Calculated properties

formula; symmetry; functional; result
F-43m InP(110) on Pnma LaYO3(100); -; r²SCAN+rVV10 with HSE06 band edges; "VBO (InP − LaYO3) 2.07 eV; CBO (InP − LaYO3) -2.90 eV"
HgZn4S2Te3; R3m; Stillinger-Weber (force field); "C44 22.79 GPa; VRH Poisson's ratio 0.344; longitudinal sound speed in the polycrystalline material 4.468 km/s; polycrystalline transverse sound velocity 2.181 km/s; θD from elastic constants 247.2 K"